Calculated properties

At the r2SCAN level, SrNi₅Ge₃ [Cmcm, No. 63] shows a heat of formation of -0.4 eV per atom. According to r2SCAN, CuZn₂Al [R-3m, No. 166] has a heat of formation of 0.0 eV per atom. As measured, Cr2Se3 (γ) has a formation enthalpy of -246.7 kJ/mol (298 K). According to r2SCAN+rVV10, Cr₂Se₃ (chromium(III) selenide) [P6₃/mcm, No. 193] has a heat of formation of -0.8 eV per atom. At the r2SCAN level, NiGa₃ [P-3m1, No. 164] shows a heat of formation of -0.2 eV per atom. At the r2SCAN+U+rVV10 level, Fe5Br2Cl10 [P2/m] shows a heat of formation of -1.1 eV per atom. According to r2SCAN, MgAuIn [P4₂/mmc, No. 131] has a heat of formation of -0.4 eV per atom. According to r2SCAN, Hf₆Sn₂B [P-62m, No. 189] has a heat of formation of -0.5 eV per atom. According to r2SCAN+rVV10, FeSi₄P₄ [P1, No. 1] has a heat of formation of -0.3 eV per atom. According to r2SCAN+rVV10, InRe₃Se₄Br₂ [C2/m, No. 12] has a heat of formation of -0.5 eV per atom. Experimentally, ReGe2 (phase not stated) has a formation enthalpy of -8.37 kJ/mol (vapor-tension measurements). According to r2SCAN, ReGe₂ [I4/mmm, No. 139] has a heat of formation of 0.3 eV per atom. Experiment gives KOH(H2O) (phase not stated) a formation enthalpy of -179 kcal/mol (298.15 K). According to r2SCAN+rVV10, KOH·H₂O [Cmc2₁, No. 36] has a heat of formation of -1.3 eV per atom. According to r2SCAN+rVV10, CsTaSeF4 [P4] has a heat of formation of -2.9 eV per atom.